Calculated properties

W5TiN6 (tungsten titanium nitride) (P-6m2)
functional: HSE06 hybrid DFT
cell volume (Z = 1): 119.3 Å³

intermetallic YRhIn4 (Cmcm)
functional: r2SCAN meta-GGA
cell volume: 542.4 Å³
number of formula units Z: 4

CaTl2C2 (calcium thallium carbide) (P-3m1)
functional: rev-vdW-DF2
cell volume: 89.83 Å³
number of formula units Z: 1
volume per atom: 17.97 Å³

GdIr3B2 (gadolinium iridium boride) (P6/mmm)
functional: r2SCAN meta-GGA
cell volume (Z = 1): 80.70 Å³
volume per atom: 13.45 Å³

Sn2Cd2SeTe3 (Pm)
functional: DFT (PBEsol)
cell volume: 259.3 Å³
number of formula units Z: 1

Cs2AcLaS4 (P2/m)
functional: r²SCAN+SOC
cell volume (Z = 1): 272.6 Å³

KNa2Be3Sb3 (potassium sodium beryllium antimonide) (P-62m)
functional: HSEsol
cell volume (9 atoms): 221.1 Å³

ZnCd2Te3 (zinc cadmium telluride) (Cmc21)
functional: PET-MAD-S 1.6+D3(BJ) (machine-learned potential)
cell volume: 771.8 Å³
number of formula units Z: 4